Computed values

We ran r2SCAN+rVV10 on In3GaAs3Sb (P1) and found that its theoretical E_LUMO − E_HOMO is 0.000 eV. We ran CAM-B3LYP on Li substituting for Ta in Ta2VO6 (P42/mnm) (1 in 8) (remark: not the ground state) and found that its theoretical E_LUMO − E_HOMO is 5.137 eV, its total magnetization of the cell is 8 Bohr magnetons and its maximum local spin moment is 1.661 Bohr magnetons. We ran HSE06+D3(BJ) on As₁₄Be₂Te₁₉ (P1, no. 1) (far pair) and found that its theoretical E_LUMO − E_HOMO is 0.189 eV. When a Ta atom occupying an Y lattice site (6-fold site) in Y₂VO₅ (C2/c, no. 15) (1 in 8) is calculated with HSE06, the theoretical E_LUMO − E_HOMO is 2.302 eV, the total magnetization of the cell is 6 Bohr magnetons and the maximum local spin moment is 1.524 Bohr magnetons. When Ba₃TiFe₂O₉ (P3̄m1, no. 164) is calculated with PBEsol, the theoretical E_LUMO − E_HOMO is 0.000 eV. We ran r2SCAN on an I atom occupying a S lattice site in kesterite CZTS (12.5% I) and found that its theoretical E_LUMO − E_HOMO is 0.000 eV. When a Sc atom occupying a Zn lattice site in kesterite Cu₂ZnGeTe₄ (1 in 4) is calculated with HSE06, the theoretical E_LUMO − E_HOMO is 0.000 eV. We ran SCAN+rVV10 on the neutral Cu interstitial in HgZn₇S₄Te₄ (P3m1, no. 156) (48-atom cell) and found that its theoretical E_LUMO − E_HOMO is 0.000 eV. We ran r2SCAN-L on a Te atom occupying a Sb lattice site in LaZnSbS (R3̄m, no. 166) (1 in 8) and found that its theoretical E_LUMO − E_HOMO is 0.000 eV. When S substituting for N (next to 3 Al and 1 Ga) in GaAl3N2P2 (Cm) (1 in 8) is calculated with HSE06, the theoretical E_LUMO − E_HOMO is 0.000 eV. When a neutral In antisite on the Mg site in MgInBi (F4̄3m, no. 216) (24-atom cell) is calculated with LDA, the theoretical E_LUMO − E_HOMO is 0.000 eV. When a Ga atom occupying a Pb lattice site (site 2 of 4) in Pb₄Cd₂Se₃Te₃ (Cm, no. 8) (1 in 12) is calculated with r2SCAN, the theoretical E_LUMO − E_HOMO is 0.000 eV.